Computed values

CaKCsH<sub>4</sub> (I4mm) was studied in r²SCAN, where its in-plane electron effective mass m*<sub>ab</sub> equals 0.57 m_0 and its effective mass of electrons along the crystallographic c axis equals 19 m_0. Within r2SCAN+D3(BJ), a freestanding sheet of HfTeHI (R3m) (layer number N = 1) is found to have an electron band mass of 1.17 m_0. Within r2SCAN with HSE06 band edges, the Zr<sub>Bi</sub> defect in α-bismuth oxide (4e site at (0.46, 0.54, 0.72), most favorable growth conditions for the defect) (remark: further charges may be stable) is found to have a formation energy with the Fermi level at midgap of 0.85 eV. Al<sub>2</sub>ZnSeS<sub>3</sub> (P1) was studied in r²SCAN, where its wavenumber of the most intense infrared band equals 440 cm⁻¹, its maximum IR mode intensity equals 520 km/mol, its sum of IR intensities equals 2758 km/mol and its largest ω<sub>LO</sub> among the polar modes equals 495 cm⁻¹. TaN(10-10) (P-62m) grown on InGa<sub>3</sub>N<sub>4</sub>(010) [wurtzite (11-20)] was studied in r2SCAN+rVV10 (remark: this method failed a lab check: work of separation), where its interface separation energy equals 2.77 J m-2. Ga<sub>2</sub>CuNiLa (P4/nmm) was studied in r²SCAN, where its volume equals 17.9 A^3/atom. Within r²SCAN, GaZn<sub>2</sub>Cu<sub>2</sub> (C2/m) is found to have an absorption cross section per particle volume (C<sub>abs</sub>/V) for a small sphere immersed in water, 400 to 700 nm of 12 μm²/μm³ and an absorption cross section per particle volume (C<sub>abs</sub>/V) for a small sphere immersed in water, 700 to 1350 nm of 2.7 μm²/μm³. Within r²SCAN, HfSc<sub>2</sub>B<sub>6</sub> (P6/mmm) is found to have a Sc-3d N(E<sub>F</sub>) per eV per Sc atom of 0.51, a Hf-5d N(E<sub>F</sub>) per eV per Hf atom of 0.49 and a B-2p N(E<sub>F</sub>) per eV per B atom of 0.094. InZn<sub>2</sub>Au<sub>2</sub> (P4/mbm) was studied in r²SCAN, where its D(E<sub>F</sub>) with spin-orbit interaction equals 0.29 per eV per atom. ordered Mg<sub>0.75</sub>Cd<sub>0.25</sub>S (010) (Pmn2<sub>1</sub>) was studied in r2SCAN+rVV10, where its valence band maximum below the vacuum level equals 6.67 eV. Within r²SCAN, BaCu2P2S6 (P-1) is found to have an elastic constant C<sub>45</sub> of -2.0 GPa, an elastic constant C<sub>46</sub> of -1.4 GPa and an elastic constant C<sub>56</sub> of -2.7 GPa. Within r2SCAN+rVV10 with HSE06 band edges, ZnSiO<sub>3</sub>(010) on top of RbO(011) is found to have a VBO (ZnSiO<sub>3</sub> − RbO) of -3.84 eV and a CBO (ZnSiO<sub>3</sub> − RbO) of -1.79 eV.